First-principles data

AlPSe₃S (P1)
functional: r2SCAN+rVV10
vibrational free energy (50 K): 41 meV/atom
vibrational free energy (100 K): 37 meV/atom
vibrational free energy (200 K): 20 meV/atom
vibrational free energy (298 K): -8 meV/atom
vibrational free energy (600 K): -132 meV/atom
vibrational free energy (1000 K): -356 meV/atom

La₂IrGa₁₀ (I4/mmm)
functional: r2SCAN meta-GGA
plasma frequency: 3.59 eV
rms Fermi velocity: 5.85 ×10⁵ m/s
resistivity times mean free path: 24.3 ×10⁻¹⁶ Ω m²
lowest plasma frequency: 2.73 eV
highest plasma frequency: 3.96 eV
resistivity times mean free path along best axis: 20.6 ×10⁻¹⁶ Ω m²

MnAlW2O8 (Pc)
functional: r2SCAN+U and HSE06
largest longitudinal e: 0.73 C/m²
largest longitudinal d: 2.5 pC/N
largest shear d: 4.8 pC/N
size of hydrostatic d: 1.6 pC/N
largest longitudinal g: 16.0 mV m/N
largest thickness coupling k2: 0.8 %

Sr₂MnI₆ (P-31m)
functional: HSE06 hybrid DFT
largest spin moment on one atom: 4.560 μB

PdSi/Si(110) stack, with F segregation
functional: r2SCAN with HSE06 band edges
remark: this method failed its lab check
electron barrier: 0.58 eV
hole barrier: 0.54 eV

C13H12N2O4S2 (P-1)
functional: r2SCAN+rVV10 shifted to the HSE06 gap
onset of direct absorption at 1 per μm: 3.19 eV
calculated onset above band gap: 0.31 eV
onset of direct absorption at 10 per μm: 4.28 eV
direct absorption at 589 nm: 0.00 per μm
efficiency of an ideal solar cell 0.5 μm thick by direct absorption: 2.2 %

Cs₂SnCl₆(110) on top of InAs(110)
functional: r2SCAN+rVV10 with HSE06 band edges
valence offset (film less substrate): -3.17 eV
conduction offset (film less substrate): 0.46 eV

BaSr₂Zn₂Ga₂ (R-3m)
functional: r2SCAN+rVV10
field gradient Vzz (Ga): 1.96 ×10²¹ V/m²
field gradient's asymmetry (Ga): 0.00
quadrupole coupling size (Ga): 8.11 MHz
highest NQR line (Ga): 4.05 MHz

CaCu (Cmcm)
functional: r2SCAN meta-GGA
interband ε2 (3 eV): 4.3
interband ε2 (5 eV): 3.1

HfTaW₂Ge₂ (P4mm)
functional: PET-OMAD-S (machine-learned potential)
remark: doubtful: the cell is unstable against strain in DFT
elastic constant C11: 220.9 GPa
elastic constant C12: 246.9 GPa
elastic constant C13: 113.2 GPa
elastic constant C33: 400.2 GPa
elastic constant C44: 49.67 GPa

B-Ta₂O₅ (C2/c)
functional: r2SCAN meta-GGA
net magnetic moment: 0.00 μB per atom

Sc₂Ti₄C₃ (C2/m)
functional: DFT (PBEsol)
volume: 14.1 Å³ per atom

CoIr₃(111) surface (C2/m), top layer CoIr₃, then CoIr₃
functional: r2SCAN meta-GGA
work function: 5.37 eV

zinc-blende BP (F-43m)
functional: MS2
TO phonon at Γ: 847 cm⁻¹
measured: zone-centre TO phonon = 799 cm⁻¹ (zincblende, 298 K, Raman scattering)

Y₃InSc₄Te₄ (I4mm)
functional: r2SCAN meta-GGA
density: 5.777 g/cm³
mean distance to the nearest neighbour: 3.035 Å
lattice constant a: 6.111 Å
lattice constant c: 16.50 Å
mean distance from Y to its 5 nearest neighbours: 3.173 Å
mean distance from In to its 5 nearest neighbours: 3.201 Å

Sr₂Mn₂SnO₈(31-1) surface (C2/m), top layer 2 O, then Mn, from the bulk band edges
functional: r2SCAN+U
surface ionization energy: 5.84 eV